Mo2RuNi [I4/mmm], (100) surface, 7.6 Å film
functional: r²SCAN
nearest-neighbor distance averaged over all atoms: 2.574 Å
film thickness t from the outermost nuclear positions: 5.543 Å
separation of the closest pair of atoms: 2.556 Å

Tl3OAt (10-10) [P6_3/mmc, no. 194], 12.4 Å slab
functional: HSE06
nearest-neighbor distance averaged over all atoms: 2.749 Å
film thickness t from the outermost nuclear positions: 10.24 Å
separation of the closest pair of atoms: 2.485 Å

ZnRh2Ge (110) [Fm-3m, no. 225], 10.6 Å slab
functional: r²SCAN
nearest-neighbor distance averaged over all atoms: 2.534 Å
film thickness t from the outermost nuclear positions: 8.962 Å
separation of the closest pair of atoms: 2.463 Å

Ti2NP [R3m], on the lattice of Ti2NAs
functional: r²SCAN
nearest-neighbor distance averaged over all atoms: 2.256 Å
average distance from the P site to its 6 nearest neighbors: 2.550 Å